Simulation summary

| Formula | Symmetry | Method | Result |
|---|---|---|---|
| Ba2TiReO6 | Fm-3m | DFT-r2SCAN | volume of the unit cell 518.8 Å³; number of formula units Z 4; volume per atom 12.97 Å³ |
| Cu2TlAlSe4 | I-42m | PET-OMat-S (machine-learned potential) | volume of the unit cell 388.1 Å³; number of atoms in the cell 16 |
| Nb4Co3Ni3Ti2 | Pm | DFT-r2SCAN | volume of the unit cell 162.9 Å³; number of formula units Z 1; volume per atom 13.57 Å³ |
| V5N6 | P63/mcm | DFT-r2SCAN | volume of the unit cell 195.4 Å³; number of formula units Z 2 |
| Y3N2 | R-3m | optB86b-vdW | volume of the unit cell (hexagonal axes, 15 atoms) 273.2 Å³ |
| AsHF6 | P1 | r2SCAN+D4 | volume of the unit cell (Z = 1) 94.08 Å³; volume per atom 11.76 Å³ |
| SrGa2Te4 | I422 | DFT-HSE06 | volume of the unit cell (14 atoms) 466.9 Å³ |
| Ag2GeTe3 | Cm | DFT-r2SCAN | volume of the unit cell (12 atoms) 376.8 Å³ |
| tin carbide (SnC) | P63/mmc | rev-vdW-DF2 | volume of the unit cell (Z = 2) 82.96 Å³ |
| Rh5Cu3 | Cmmm | r2SCAN+rVV10 | volume of the unit cell 206.7 Å³; number of formula units Z 2; volume per atom 12.92 Å³ |
| Sc6C2O2N | P-3m1 | DFT-r2SCAN | volume of the unit cell 144.5 Å³; number of atoms in the cell 11 |
| half-Heusler LiMgBi | F-43m | DFT-r2SCAN | volume of the unit cell (Z = 4) 311.3 Å³ |